First-principles data

BC$_4$PSi$_4$ in R3m by DFT (r2SCAN) -> shear modulus 196 GPa, Young modulus 449 GPa
CrIr$_6$Mn in P4/mmm by DFT (r2SCAN) -> shear modulus 202 GPa, Young modulus 498 GPa, Poisson ratio (ν) 0.23, ρ 18.9 g/cm3, bulk modulus (K) 307 GPa, Ranganathan–Ostoja-Starzewski anisotropy index 0.34
Mg2Ir5GeB2 in P4/mbm by DFT (r2SCAN) -> shear modulus 114 GPa, Young modulus 296 GPa, Poisson ratio (ν) 0.30, ρ 14.2 g/cm3, bulk modulus (K) 245 GPa, Ranganathan–Ostoja-Starzewski anisotropy index 0.19
Mg2PdAl3 in R-3m by DFT (r2SCAN) -> shear modulus 49.6 GPa, Young modulus 126 GPa, Poisson ratio (ν) 0.27, ρ 3.81 g/cm3, bulk modulus (K) 89.2 GPa, Ranganathan–Ostoja-Starzewski anisotropy index 0.61
MgPtIn in F-43m by r2SCAN+rVV10 -> shear modulus 25 GPa, Young modulus 68 GPa
AuGa$_2$Te$_4$ in P-42m by r2SCAN+rVV10 -> shear modulus 13.3 GPa, Young modulus 36.0 GPa, Poisson ratio (ν) 0.35, ρ 6.62 g/cm3, bulk modulus (K) 40.0 GPa, Ranganathan–Ostoja-Starzewski anisotropy index 0.91
Hg3Te2Se in C2 by r2SCAN+rVV10 -> shear modulus 14 GPa, Young modulus 34 GPa
Ag$_2$InSc in Fm-3m by DFT (r2SCAN) -> shear modulus 28.3 GPa, Young modulus 77.3 GPa, Poisson ratio (ν) 0.37, ρ 8.15 g/cm3, bulk modulus (K) 95.7 GPa, Ranganathan–Ostoja-Starzewski anisotropy index 9.0
BeGeTi in P6$_3$/mmc by DFT (r2SCAN) -> shear modulus 98 GPa, Young modulus 236 GPa
CsO$_{12}$Se$_2$Ta$_3$ in P-3m1 by DFT (r2SCAN) -> shear modulus 33.9 GPa, Young modulus 84.5 GPa, Poisson ratio (ν) 0.25, ρ 5.99 g/cm3, bulk modulus (K) 35.6 GPa, Ranganathan–Ostoja-Starzewski anisotropy index 4.4
SrGa2(SeO3)4 in P-1 by DFT (r2SCAN) -> shear modulus 34 GPa, Young modulus 86 GPa
Ba$_2$MnO$_6$Ta in P4$_2$/mmc by DFT (r2SCAN) -> shear modulus 79 GPa, Young modulus 203 GPa
InNaSb in C2/m by DFT (r2SCAN) -> shear modulus 10 GPa, Young modulus 26 GPa
HfAsN in Cmcm by DFT (r2SCAN) -> shear modulus 46 GPa, Young modulus 122 GPa
GeNi$_6$Te$_2$ in I4mm by DFT (r2SCAN) -> shear modulus 46.2 GPa, Young modulus 123 GPa, Poisson ratio (ν) 0.33, ρ 8.72 g/cm3, bulk modulus (K) 122 GPa
NiS$_5$Ta in Cmcm by r2SCAN+rVV10 -> shear modulus 20.9 GPa, Young modulus 54.5 GPa, Poisson ratio (ν) 0.30, ρ 5.13 g/cm3, bulk modulus (K) 34.0 GPa, Ranganathan–Ostoja-Starzewski anisotropy index 8.5